{"formula": "Br5 Ca1 K2 Na1", "sg": "Cmc2_1", "xc": "r2SCAN+rVV10", "average Bader charge of K [e]": 0.85, "average Bader charge of Na [e]": 0.86, "average Bader charge of Ca [e]": 1.57, "average Bader charge of Br [e]": -0.83}
{"formula": "Br5 Co1 K3", "sg": "I4/mcm", "xc": "r2SCAN+U+rVV10", "electric field gradient (EFG) Vzz at cobalt nuclei [×10²¹ V/m²]": -1.78, "asymmetry parameter of the electric field gradient at Co": 0.00, "Co NQCC (absolute value) [MHz]": 18.0, "highest pure quadrupole resonance frequency of cobalt [MHz]": 3.86}
{"formula": "Ga2 Ru1", "sg": "Fddd", "case": "at 3 gigapascals", "xc": "PBEsol+DMFT", "maximum PM-phase persistent d-shell moment [μ_B]": 0.000, "largest unscreened (instantaneous) d-shell local moment [μ_B]": 1.454}
{"formula": "NdSF", "sg": "P4/nmm", "case": "at 300 K", "xc": "r2SCAN", "upper cut-off frequency enclosing 50% of the integrated spectral thermal conductivity κ(ω) for 100 nm grains [cm-1]": 82, "upper cut-off frequency enclosing 90% of the integrated spectral thermal conductivity κ(ω) for 100 nm grains [cm-1]": 222}
{"formula": "Cs1 O2 Sc1", "sg": "I-42d", "xc": "r2SCAN", "formation energy [eV per atom]": -2.9}
{"formula": "Mg8Rh4B", "sg": "Fd-3m", "xc": "r2SCAN", "average linear thermal expansivity at room temperature [ppm/°C]": 11.0, "linear thermal expansivity α averaged over the range 300–1000 K [ppm/°C]": 12.0, "mean linear CTE at room temperature (full QHA) [ppm/°C]": 11.6, "electronic contribution to the CTE [ppm/°C]": 0.1, "mean Gruneisen coefficient γ(300 K)": 1.22, "isochoric temperature derivative of pressure at room temperature [MPa/K]": 2.7}
{"formula": "Ag1 Au1 Br2 F3", "sg": "P-1", "xc": "HSE06", "theoretical VBM–CBM gap [eV]": 1.5}
{"formula": "Fe1 Ge2 Rh4", "sg": "R-3m", "xc": "r2SCAN", "average Bader charge of Fe [e]": 0.78, "average Bader charge of Rh [e]": -0.41, "average Bader charge of Ge [e]": 0.44}
{"formula": "O6 Pd1 Sb2", "sg": "P4_2/mnm", "case": "T/K = 600", "xc": "r2SCAN", "κL along a [W/m-K]": 11, "b-axis lattice thermal conductivity [W/m-K]": 11, "lattice thermal conductivity along the c axis [W/m-K]": 13}
{"formula": "lithium sulphate (Li2SO4)", "sg": "Cmcm", "xc": "r2SCAN", "convex hull distance ΔE_hull [meV atom⁻¹]": 35, "cohesive energy (E_coh) [eV per atom]": 4.50, "mass density [g/cm³]": 2.69, "experiment": "Li2SO4 (P21/c): density = 2.22 g/cm³ (given as specific gravity)"}
{"formula": "CaSnS2", "sg": "P4/mmm", "xc": "r2SCAN", "Debye temperature from elastic constants [K]": 340.9}
{"formula": "NaAgCuF6", "sg": "P42nm", "xc": "r2SCAN+U", "V/N [A^3/atom]": 13}
{"formula": "Be2 H8 La1 Li1", "sg": "P-3", "xc": "r2SCAN", "convex hull distance ΔE_hull [meV atom⁻¹]": 0.0, "cohesive energy (E_coh) [eV per atom]": 3.03, "mass density [g/cm³]": 2.44}
{"formula": "C8H15F3N4O4", "sg": "P2_1", "xc": "r2SCAN + SOC", "SOC-induced valence-band spin splitting [meV]": 1, "conduction band spin-splitting energy [meV]": 0.00}
{"formula": "Ca2Pd", "sg": "P-62m", "xc": "r2SCAN", "density of states at the Fermi energy [per eV per atom]": 0.52}
{"formula": "Cu2CdO4", "sg": "I41/a", "xc": "PBEsol with ACBN0's U's", "average p-shell U value of the most electronegative anion from the ACBN0 functional [eV]": 3.4}